DFT results

trigonal TiSn3SSe7 [P3m1] / N12 (remark: doubtful: it includes the strain energy of another functional's geometry) / energy of formation: -0.48 eV per atom
rhombohedral barium iridium oxide Ba3Ir2O9 [R-3c] / r2SCAN / energy of formation: -1.92 eV per atom
orthorhombic W-Ir-Ru compound W2IrRu [Cmmm] / HSE06 (remark: doubtful: it includes the strain energy of another functional's geometry) / energy of formation: -0.13 eV per atom
cubic Y-Ni-Pd-Sn compound YNiPdSn [F-43m] / r2SCAN / energy of formation: -0.63 eV per atom
rhombohedral K3PO3S [R3c] / r2SCAN / energy of formation: -2.11 eV per atom
tetragonal francium cesium platinum hydride FrCsPtH2 [P4/mmm], SL with (m, n) = (2, 2) / PBEsol / energy of formation: -0.27 eV per atom
cubic ordered In0.25Ga0.75P [Pm-3m] / BEEF-vdW / energy of formation: 0.07 eV per atom
cubic Ir-Sn compound IrSn2 [Fm-3m] / LDA / energy of formation: -0.30 eV per atom
trigonal LaYO2(CN2) [P3m1] / r2SCAN / energy of formation: -2.33 eV per atom
tetragonal Ca3BeON2 [P4/mmm] / r2SCAN / energy of formation: -1.73 eV per atom
cubic europium copper oxide EuCu3O4 [Pm-3n] / r2SCAN+U / energy of formation: -1.49 eV per atom
orthorhombic rubidium lead gold sulfide RbPbAuS2 [Cmme] / r2SCAN+rVV10 / energy of formation: -0.68 eV per atom